First-principles data

Cl$_8$CrNa$_5$ [Cmmm] / r²SCAN+U+rVV10 / unit-cell volume: 662.2 Å³ / number of atoms in the cell: 28 / volume per atom: 23.65 Å³